Calculations on CoNi5Ir2 [Pbam] with r2SCAN yield an electrons per atom (filled shells, Co 3d) of 7.6, a band centre from the Fermi level (filled shells, Co 3d) of -3.13 eV, an electrons per atom (filled shells, Ni 3d) of 8.7, a band centre from the Fermi level (filled shells, Ni 3d) of -2.41 eV, an electrons per atom (filled shells, Ir 5d) of 8.1 and a band centre from the Fermi level (filled shells, Ir 5d) of -3.41 eV.